First-principles data

At the r²SCAN+U+rVV10 level, CsMnMoCl6 (P312) shows a V/N of 31.4 Å³ per atom.